Calculated properties

According to r2SCAN+U, rhombohedral Sc2HfVO6 (R3, no. 146) has a V_zz(Hf) of 9.86 ×10²¹ V/m², an EFG asymmetry (Hf) of 0.00, an absolute value of the nuclear quadrupole coupling constant of hafnium of 804 MHz, a highest nuclear quadrupole resonance frequency of hafnium of 172 MHz, a V_zz(V) of 0.39 ×10²¹ V/m² and an EFG asymmetry (V) of 0.06.